I-42d ZnSiAs2(100) on I-42d CuInSe2(103) was studied in r²SCAN+rVV10 with HSE06 band edges, where its valence offset (film less substrate) equals -0.0567 eV and its conduction offset (film less substrate) equals 0.896 eV.